DFT results

| Crystal | Symmetry | Case | Method | Result |
|---|---|---|---|---|
| Cl2F4GeRb2 | C2/m, no. 12 | - | r2SCAN + SOC | valence-band spin splitting 0.00 meV; spin-splitting coefficient αVB 0.00 eV Å; conduction-band spin splitting Δc 0.00 meV; SOC-induced spin-splitting parameter α (conduction band) 0.00 eV Å |
| Li2CdSiS4 | Pmn21 | In on Cd's site, in the growth that favours it most | r2SCAN with HSE06 band edges | formation energy for EF in the middle of the band gap -0.10 eV |